DFT results

We ran r²SCAN with HSE06 band edges on Li on Zn's site in ZnAlPSe in R3m (remark: further charges may be stable) and found that its number of unpaired spins in charge state 0 is 1 and its number of unpaired spins in charge state -1 is 0.00.